Task: estimate the PBEsol result for Yb2Co3NiSi4 (space group C222).
Answer: volume of the unit cell 281.9 Å³, number of atoms in the cell 20 and volume per atom 14.10 Å³

Task: estimate the PBEsol result for Ta₁₁W intermetallic (space group No. 65).
Answer: unit cell volume (Z = 2) 418.6 Å³

Task: estimate the PBEsol result for SnHg₂STe₂ (space group No. 12).
Answer: unit cell volume (24 atoms) 630.1 Å³

Task: estimate the PET-OMAD-S (machine-learned potential) result for B3N2P (space group I-4m2).
Answer: cell volume V 90.84 Å³ and number of atoms in the cell 12